r2SCAN run on BaTi2PdAs4 (Pbcm) finished: heat of formation = -0.89 eV/atom